With DFT (PBE), we obtain for As3B5N2 (Imm2) a unit cell volume (Z = 2) of 207.6 Å³ and a volume per atom of 10.38 Å³.

With r²SCAN+D3(BJ)-ATM, we obtain for Br3ClCs2F2Se (Fmm2) a unit cell volume (Z = 4) of 1123 Å³.

Calculations on Ca2PtZn2 (Immm) with PET-OMat-S (machine-learned potential) yield a unit cell volume (Z = 2) of 220.5 Å³.

With r²SCAN+rVV10, we obtain for CaCl5HgRb (C2/c) a unit cell volume (32 atoms) of 980.2 Å³.